compound, space group, method, result
V2Ru3Zn, "P4/mmm, #123", SG4, conventional cell volume 79.09 Å³; number of formula units Z 1; volume per atom 13.18 Å³
Ba2Zn2BiSbF2, "P4mm, #99", GGA-PBEsol, conventional cell volume 189.9 Å³; number of formula units Z 1